DFT results

According to r2SCAN with HSE06 band edges, the La_Ca defect in NiCa4O6 [R-3c, #167] (site 18e at 0.37 0 0.25, in equilibrium with the phases into which the crystal would decompose) (remark: further charges may be stable) has a formation energy with Fermi level at valence band top (charge +1) of -1.28 eV and a formation energy with Fermi level at valence band top (charge 0) of 0.83 eV.
According to DFT-r2SCAN, YPd2Al9 [I41/amd] has a resistivity times mean free path along worst axis of 22.7 ×10⁻¹⁶ Ω m².